Simulation summary

Formula & Space group & Functional & Remark & Result \\
\hline
AuCuBaF6 & No. 5 & HSE06 hybrid DFT & - & unit-cell volume 306.1 Å³; number of atoms in the cell 18 \\
NiCu2Cl6 & No. 12 & r²SCAN+U & - & conventional cell volume 389.2 Å³; number of formula units Z 2 \\
Bi8S9 & No. 166 & r²SCAN+rVV10 & - & unit cell volume (hexagonal axes, 51 atoms) 1389 Å³ \\
Mo2B & No. 162 & GAM & - & cell volume 114.8 Å³; number of formula units Z 3 \\
In2ScN3 & No. 164 & GGA-PBEsol & - & unit cell volume 72.45 Å³; number of formula units Z 1 \\
V2MnBa3O9 & No. 194 & PBE+U & - & unit cell volume 414.6 Å³; number of formula units Z 2; volume per atom 13.82 Å³ \\
TaGaF6 & No. 2 & r2SCAN meta-GGA & - & unit-cell volume 104.5 Å³; number of atoms in the cell 8 \\
Zn3Hg3SeTe5 & No. 156 & DFT-LDA & - & volume of the conventional unit cell 362.8 Å³; number of formula units Z 1 \\
Mo2SSe3 & P-6m2 & r²SCAN+D3(BJ) & - & unit cell volume 237.3 Å³; number of formula units Z 2 \\
ZrGeO4 & No. 125 & MACE-MPA-0 (machine-learned potential) & - & unit cell volume 128.9 Å³; number of formula units Z 2 \\
Bi & No. 129 & r2SCAN meta-GGA & doubtful & unit-cell volume 68.79 Å³; number of atoms in the cell 2; volume per atom 34.40 Å³ \\
NaCl-type InSb & - & r2SCAN meta-GGA & - & volume of the conventional unit cell 225.7 Å³; number of formula units Z 4; volume per atom 28.21 Å³ \\